[HSE06+D3(BJ)] Sb2Sc2SeS3Te2 (Cm): unit cell volume = 495.3 Å³, number of formula units Z = 2
[DFT (r2SCAN)] sulvanite-type copper tantalum sulfide: unit cell volume (Z = 1) = 165.8 Å³, volume per atom = 20.72 Å³
[DFT (PBEsol)] AgNiIn2 (P3m1): unit cell volume = 74.41 Å³, number of formula units Z = 1
[optB88-vdW] LiLuOS (#129): unit cell volume = 122.0 Å³, number of formula units Z = 2
[DFT (PBEsol)] Ni2Cu3Al2 (#160): unit cell volume (hexagonal axes, Z = 3) = 250.0 Å³
[MACE-MPA-0 (machine-learned potential)] MoPt (Pmma): unit cell volume (Z = 2) = 60.82 Å³
[SevenNet-0 (machine-learned potential)] MgGd2Ge2 (#127): unit cell volume = 232.0 Å³, number of atoms in the cell = 10
[r²SCAN+rVV10] Sr2Mg2P2Te (#166): unit cell volume (hexagonal axes, Z = 3) = 561.3 Å³
[hybrid DFT (HSE06)] KCu2NbS4 (#40): unit cell volume (32 atoms) = 784.3 Å³
[PET-OMAD-S (machine-learned potential)] MgLa2O4 (Imma): unit cell volume = 447.0 Å³, number of atoms in the cell = 28
[PBE+D3(BJ)] WMoSeTe3 (#6): unit cell volume (12 atoms) = 280.1 Å³
[DFT (r2SCAN)] LiZnP (F-43m): unit cell volume = 185.6 Å³, number of atoms in the cell = 12
[DFT (r2SCAN)] Pt2AgH (#156): unit cell volume = 51.48 Å³, number of formula units Z = 1
[PET-OMAD-S (machine-learned potential)] GeBiSbTe4 (#119): unit cell volume (Z = 2) = 442.5 Å³
[MEAM (force field)] MnFe3 (R-3m): unit cell volume (hexagonal axes) = 143.1 Å³, number of atoms in the cell = 12
[DFT (PBE)] Ta2SnTiO8 (#121): unit cell volume = 286.0 Å³, number of formula units Z = 2